| Crystal | Symmetry | System | Theory | Remark | Result |
|---|---|---|---|---|---|
| CsNa₂CuS₂ | I4/mmm | - | r²SCAN | - | average volume per atom 27.8 Å³/atom |
| InAl₄P₅ | Imm2 | - | GFN1-xTB (tight binding) | - | average volume per atom 22.4 Å³/atom |
| K₂TlCd₂F₇ | I4/mmm | - | r2SCAN shifted to the HSE06 gap | - | lowest photon energy with direct absorption coefficient α_dir ≥ 1 μm⁻¹ 6.36 eV; theoretical optical absorption onset relative to Eg 0.59 eV; lowest photon energy with direct absorption coefficient α_dir ≥ 10 μm⁻¹ 6.42 eV; α_dir(589 nm) 0.00 per μm; ideal solar conversion efficiency of a 0.5 micron thick PV cell without phonon-assisted absorption 0.0 % |
| H-type lanthanum pyrosilicate | - | substitutional C impurity at the O site, Wyck. 2i, x/a = 0.3, y/b = 0.9, z/c = 0.98 | r2SCAN with HSE06 band edges | further charges may be stable | number of unpaired electrons in the +4 charge state 0.00; number of unpaired electrons in the +3 charge state 1; number of unpaired electrons in the +1 charge state 1; number of unpaired electrons in the 0 charge state 0.00; number of unpaired electrons in the -1 charge state 1; number of unpaired electrons in the -2 charge state 0.00 |
| In3GaSb4 | Pm | - | PET-MAD-S 1.6+D3(BJ) (machine-learned potential) | - | Debye temperature from elastic constants 204.6 K |
| Zr4GaPN2 | P-6m2 | (11-20) surface, 5.0 Å film | r²SCAN | - | surface energy γ 1.81 J/m2 |
| Mg₂Al₃Sn | R3̄m | - | r²SCAN | - | L* value 91; a* value -1; yellowness (b*) -2; C*ab 2 |
| Fd-3m C(100) on I-4 Cu2ZnSnS4(001) | - | - | r2SCAN+rVV10 | - | d_min (film–substrate) 1.78 Å |